Simulation summary

In experiments on unstrained HgCu2GeS4 (high-temperature orthorhombic, Pmn21), the band gap is 1.6 eV. wurtzstannite HgCu<sub>2</sub>GeS<sub>4</sub> (+2.25% biaxial strain in the (010) plane, other dimensions held) was studied in r²SCAN, where its calculated energy gap equals 0.21 eV.

AgCuIn2Te4 [I-42m] was studied in M06-HF, where its calculated energy gap equals 5.56 eV.

Within HSE06+D3, triclinic Sn<sub>2</sub>AlLiS<sub>4</sub> [P-1, triclinic] is found to have a calculated energy gap of 2.25 eV.

Within LAK, tetragonal Al<sub>5</sub>W<sub>2</sub>Ti [P4/mmm, tetragonal] is found to have a calculated energy gap of 0.00 eV.

rhombohedral Zn<sub>6</sub>CdSe<sub>7</sub> [R3m, rhombohedral] was studied in HSE, where its calculated energy gap equals 2.03 eV.

monoclinic ScGeTe<sub>3</sub> [P2<sub>1</sub>/m, monoclinic] was studied in HSE, where its calculated energy gap equals 0.00 eV.

orthorhombic PdLi<sub>2</sub>P<sub>2</sub>O<sub>7</sub> [Imma, orthorhombic] was studied in r²SCAN, where its calculated energy gap equals 1.30 eV.

Within r²SCAN+rVV10, monoclinic In<sub>2</sub>S<sub>5</sub> [Cc, monoclinic] is found to have a calculated energy gap of 1.42 eV.

cubic Fe<sub>4</sub>TiHf [F-43m, cubic] was studied in HSE (remark: doubtful), where its calculated energy gap equals 0.00 eV.

Within HSE, monoclinic SnSi<sub>2</sub>O<sub>6</sub> [C2/c, monoclinic] is found to have a calculated energy gap of 5.26 eV.

tetragonal Al<sub>5</sub>AsSb<sub>4</sub> [I-4, tetragonal] (at 1.5 GPa) was studied in M06-HF, where its calculated energy gap equals 5.50 eV.

Within optB86b-vdW, orthorhombic Al<sub>2</sub>W [Cmcm, orthorhombic] is found to have a calculated energy gap of 0.00 eV.

orthorhombic LiB<sub>13</sub>C<sub>2</sub> [Imma, orthorhombic] was studied in HSE, where its calculated energy gap equals 3.39 eV.

Experimentally, unstrained RuV (CsCl type, Pm-3m) has a band gap of 0 eV (a metal, no gap). Within r²SCAN, B2 RuV [Pm-3m, cubic] (+2.4% uniaxial strain along [111], other dimensions held) is found to have a calculated energy gap of 0.00 eV.

Within BEEF-vdW, orthorhombic Sc<sub>4</sub>CSeS<sub>2</sub> [Cmmm, orthorhombic] is found to have a calculated energy gap of 0.00 eV.

Within HSE, orthorhombic AlYSe<sub>3</sub> [Cmc2<sub>1</sub>, orthorhombic] is found to have a calculated energy gap of 2.68 eV.

tetragonal AuFrBr<sub>3</sub> [I4/mmm, tetragonal] was studied in HSE, where its calculated energy gap equals 0.84 eV.

Within DFT-LDA, monoclinic NbTeSe [Cm, monoclinic] is found to have a calculated energy gap of 0.00 eV.

Within HSE, cubic PaLuRa<sub>2</sub>O<sub>6</sub> [Fm-3m, cubic] is found to have a calculated energy gap of 5.37 eV.

Within G0W0 with spin-orbit coupling, Bi2TiO5 [Cmc21] is found to have a calculated energy gap of 4.01 eV.

orthorhombic Pt<sub>2</sub>NiNb [Pmmn, orthorhombic] was studied in HSEsol, where its calculated energy gap equals 0.00 eV.

Within HSE, Mg2TiO4 [Pbam] is found to have a calculated energy gap of 4.24 eV.

Within LDA (VWN), tetragonal MoHf<sub>2</sub>Zr [P4/mmm, tetragonal] is found to have a calculated energy gap of 0.00 eV.

tetragonal CrP [I4<sub>1</sub>md, tetragonal] was studied in HSE, where its calculated energy gap equals 0.00 eV.